[PBEsol+DMFT] Fe₅B₂Si (I4/mcm), at 12 GPa: largest lasting magnetic moment of any d shell in the paramagnetic regime = 0.720 Bohr magnetons, instantaneous d-shell moment (maximum over sites) = 1.847 Bohr magnetons, mass enhancement m*/m = 1.968
[PBEsol+DMFT] IrPd₃ (Pm3̄m): largest lasting magnetic moment of any d shell in the paramagnetic regime = 0.046 Bohr magnetons, instantaneous d-shell moment (maximum over sites) = 0.765 Bohr magnetons, mass enhancement m*/m = 1.056
[PBEsol+DMFT] LaMn₂SiN (Cmcm), -1.5% [100] uniaxial strain: largest lasting magnetic moment of any d shell in the paramagnetic regime = 3.518 Bohr magnetons, instantaneous d-shell moment (maximum over sites) = 3.733 Bohr magnetons
[PBEsol+DMFT] CrCu₃Se₄ (P4̄3m) (remark: doubtful: differences from other cells or methods may come from unequal k-meshes, smearings or other settings): largest lasting magnetic moment of any d shell in the paramagnetic regime = 1.472 Bohr magnetons, instantaneous d-shell moment (maximum over sites) = 2.333 Bohr magnetons, mass enhancement m*/m = 2.800